crystal	symmetry	system	method	result
In7Si2	P-3m1	-	PET-MAD, harmonic, on a structure that the potential relaxed and DFT didn't	lowest optical phonon at Γ (negative if imaginary) by a learned potential 3 cm⁻¹; highest phonon at Γ without the LO shift by a learned potential 524 cm⁻¹; lowest phonon among the waves that double the cell (negative if imaginary) by a learned potential -31 cm⁻¹; most imaginary phonon (negative, or 0 if there is none) by a learned potential -31 cm⁻¹; top of the phonon spectrum by a learned potential 524 cm⁻¹
TeS2O8	C2/c	-	a learned potential, harmonic, on a structure that the potential relaxed and DFT didn't	lowest optical phonon at Γ (negative if imaginary) by a learned potential 46 cm⁻¹; highest phonon at Γ without the LO shift by a learned potential 1360 cm⁻¹; lowest phonon among the waves that double the cell (negative if imaginary) by a learned potential 20 cm⁻¹; most imaginary phonon (negative, or 0 if there is none) by a learned potential 0 cm⁻¹; top of the phonon spectrum by a learned potential 1404 cm⁻¹; mean phonon frequency by a learned potential 510 cm⁻¹
YCdGa3	I-4m2	element: Y	a learned potential, harmonic, on a structure that the potential relaxed and DFT didn't	lowest optical phonon at Γ (negative if imaginary) by a learned potential 43 cm⁻¹; highest phonon at Γ without the LO shift by a learned potential 263 cm⁻¹; lowest phonon among the waves that double the cell (negative if imaginary) by a learned potential 29 cm⁻¹; most imaginary phonon (negative, or 0 if there is none) by a learned potential 0 cm⁻¹; top of the phonon spectrum by a learned potential 265 cm⁻¹; mean phonon frequency by a learned potential 125 cm⁻¹
Na3Li3Fe3P4O16	I213	-	a learned potential, harmonic, on a structure that the potential relaxed and DFT didn't	lowest optical phonon at Γ (negative if imaginary) by a learned potential 67 cm⁻¹; highest phonon at Γ without the LO shift by a learned potential 1156 cm⁻¹; lowest phonon among the waves that double the cell (negative if imaginary) by a learned potential 51 cm⁻¹; most imaginary phonon (negative, or 0 if there is none) by a learned potential 0 cm⁻¹; top of the phonon spectrum by a learned potential 1156 cm⁻¹; mean phonon frequency by a learned potential 439 cm⁻¹